First-principles data

Calculations on trigonal Np₂PuRb₃Te₆ [P3̄1m] with r2SCAN+rVV10 yield a Pu 5f PDOS per atom integrated over occupied states of 5.4, an occupied Pu 5f band center relative to the valence band maximum of -0.85 eV, a Te 5s PDOS per atom integrated over occupied states of 1.7, an occupied Te 5s band center relative to the valence band maximum of -10.38 eV, a Te 5p PDOS per atom integrated over occupied states of 4.7 and an occupied Te 5p band center relative to the valence band maximum of -2.03 eV.
Calculations on monoclinic CrCsCuSe₂Te [P2₁/m] with r2SCAN+rVV10 yield a saturation magnetic polarisation Js of 0.20 T and a spin polarization P at the Fermi energy of 34 %.